Calculated properties

When the (11-20) face of Ge3Si (P3m1) (4.0 Å thick hydrogen-passivated film) is calculated with DFT-PBE, the nucleus-to-nucleus film thickness excluding hydrogen atoms is 1.969 angstrom and the shortest distance between non-H atoms is 2.402 angstrom.